Computed values

When the CoAu2AgIn (11-20) surface (space group No. 156) (film thickness 6.5 Å) is calculated with HSE06, the magnetic moment is 0.42 μB/atom.
Experimentally, KO2 (I4/mmm) has a density of 2.14 g/cm³. When KO2 (space group No. 14) is calculated with r2SCAN, the shear modulus G is 13.0 GPa, the modulus of elasticity in tension is 33.5 GPa, the Poisson coefficient is 0.29, the calculated density is 2.34 g/cm^3, the bulk modulus B is 26.7 GPa and the A^U is 1.9.
We ran r2SCAN on Cu2MoO4 (space group No. 70) (remark: without LO-TO splitting) and found that its maximum zone-center phonon frequency (no LO-TO splitting) is 925 cm^-1.
When Eu2NH (space group R-3m) is calculated with r2SCAN, the lightness (L*) is 45, the a* value is -3, the CIE 1976 b* coordinate is -13 and the C* is 13.
When TiWTc2 (space group No. 225) is calculated with r2SCAN, the magnetic moment is 0.00 μB/atom.
We ran AM05 on Ti4AuAg (space group No. 123) and found that its atomic volume is 16.7 Å³ per atom.
When NbAuZnGa (space group No. 47) is calculated with r2SCAN, the reflectance dip wavelength is 550 nm and the dip reflectance is 42 %.
We ran r2SCAN on CaLaRu6B4 (space group Pmmm) and found that its shear modulus G is 93.8 GPa, its modulus of elasticity in tension is 246 GPa, its Poisson coefficient is 0.31, its calculated density is 8.60 g/cm^3, its bulk modulus B is 216 GPa and its A^U is 0.21.
When LuScO2 (space group No. 166) is calculated with r2SCAN, the E_form is -3.14 eV per atom.
We ran r2SCAN on Mg4NiPt2 (space group R-3m) and found that its atomic volume is 16.9 Å³ per atom.
When CsTmSiS4 (space group No. 19) (at a temperature of 600 K) is calculated with r²SCAN+rVV10, the frequency at which the normalised accumulated lattice thermal conductivity reaches 50% is 42 cm^-1 and the frequency at which the normalised accumulated lattice thermal conductivity reaches 90% is 151 cm^-1.
We ran r²SCAN+rVV10 on anti-Th3P4-type Pr4As3 and found that its real part of the dielectric function at 633 nm is 4.1 and its dielectric loss factor ε″ at 633 nm wavelength is 10.
We ran r2SCAN on Co3Si (space group No. 194) and found that its compression modulus is 217 GPa.
When V6InGa (space group No. 200) is calculated with r2SCAN, the lightness (L*) is 80, the a* value is -3, the CIE 1976 b* coordinate is 2 and the C* is 3.
We ran r2SCAN on Hf2ZrPd4Sb4 (space group No. 121) and found that its frequency of the highest phonon mode is 219 cm^-1, its highest long-wavelength LO phonon frequency ωLO is 219 cm^-1, its mean phonon frequency is 141 cm^-1, its Debye temperature ΘD based on the mean phonon frequency ⟨ω⟩ is 271 K, its largest gap in the phonon spectrum is 0 cm^-1 and its zero-point vibrational energy (ZPVE) is 26.3 meV atom⁻¹.
When La2Pd2O5 (space group No. 84) is calculated with AMSET (on r²SCAN's bands), the photodiode electron mobility μn is 9.0 cm2/V·s and the hole mobility in the photodiode is 2.9 cm2/V·s.